r2SCAN meta-GGA gives a (111)-oriented YOF surface (P2₁/c, no. 14) (F-terminated, with O beneath) a surface energy of 0.9 J/m2.
r2SCAN+rVV10 predicts that a (112̄3)-oriented Hg₅SeS₄ surface (R3m, no. 160) has a surface energy of 0.4 J/m2.
r2SCAN meta-GGA predicts that the (104) surface of Sc4FeAl3 (P4/mmm) has a surface energy of 1.4 J/m2.
r2SCAN meta-GGA gives a (112)-oriented LiLa₂Rh₄As₃ surface (P4̄m2, no. 115) a surface energy of 1.0 J/m2.
r2SCAN meta-GGA predicts that the (11-20) surface of La3MnAlS7 (P63) has a surface energy of 0.8 J/m2.
r2SCAN meta-GGA gives a (110)-oriented PmMg surface (Pm3̄m, no. 221) a surface energy of 1.0 J/m2.
r2SCAN meta-GGA gives the (10-11) surface of Ni3AuSi6 (R-3m) (ending in half a plane of Ni over Si, Si, Si, Ni and Au) a surface energy of 1.6 J/m2.
r2SCAN meta-GGA gives the (001) surface of WGe2 (I4/mmm) (ending in Ge over W) a surface energy of 1.7 J/m2.
r2SCAN+rVV10 gives the (001) surface of BaGeS3 (P21/c) (ending in BaS over S) a surface energy of 0.6 J/m2.
r2SCAN meta-GGA gives a (010)-oriented CaNd₃Ru₄O₁₂ surface (Pm, no. 6) a surface energy of 1.5 J/m2.
r2SCAN meta-GGA predicts that a (112)-oriented Nb₂Ni surface (I4/mcm, no. 140) (without spin polarization) has a surface energy of 2.6 J/m2.
r2SCAN meta-GGA predicts that a (001)-oriented AgCu₂Al surface (Pmmn, no. 59) (thickness t = 14.0 Å) has a surface energy of 1.1 J/m2.
r2SCAN+U gives a (010)-oriented ScV₂O₆ surface (Cm, no. 8) (ScV₂O₆-terminated, with ScV₂O₆ beneath) a surface energy of 0.9 J/m2.
r2SCAN meta-GGA gives a (110)-oriented IrCu₂Ga₇ surface (P4/mnc, no. 128) a surface energy of 0.9 J/m2.
r2SCAN+rVV10 gives the (010) surface of TlGe3SbTe5 (Cm) (remark: perhaps lowered by a distortion) a surface energy of 0.4 J/m2.
r2SCAN+rVV10 predicts that a (102)-oriented chalcopyrite AgGaSe₂ surface (Se-terminated, with Ag₂Ga₂Se₂ beneath) has a surface energy of 0.5 J/m2.
r2SCAN meta-GGA gives a (100)-oriented ZrCoP surface (Pnma, no. 62) (P-terminated, with Co beneath) a surface energy of 2.4 J/m2.
r2SCAN meta-GGA predicts that the (10-11) surface of ThCo2Ga3 (P6/mmm) has a surface energy of 1.6 J/m2.
r2SCAN meta-GGA gives a (201̄)-oriented Sm₃Ru₂Ge₄ surface (C2/m, no. 12) a surface energy of 1.3 J/m2.
r2SCAN+rVV10 gives the (110) surface of TiB12 (Fm-3m) a surface energy of 2.5 J/m2.
r2SCAN meta-GGA predicts that a (101̄2)-oriented Y₃Co₈Ge surface (P6₃/mmc, no. 194) has a surface energy of 1.6 J/m2.
r2SCAN meta-GGA gives a (301̄)-oriented Zn₂Sn₂AsP₃ surface (C2, no. 5) a surface energy of 0.8 J/m2.
r2SCAN meta-GGA gives a (111)-oriented K₂LiInF₆ surface (Fm3̄m, no. 225) a surface energy of 0.4 J/m2.
r2SCAN meta-GGA predicts that a (100)-oriented CoGeTe surface (Pbca, no. 61) (Ge-terminated, with Te beneath) has a surface energy of 1.1 J/m2.